DFT results

compound	space group	theory	result
BST50	I4mm, no. 107	CHGNet 0.3.0 (machine-learned potential)	volume of the unit cell (20 atoms) 258.7 Å³
Cd2Hg2S3Se	P3m1, no. 156	rev-vdW-DF2	volume of the unit cell 218.6 Å³; number of atoms in the cell 8; volume per atom 27.33 Å³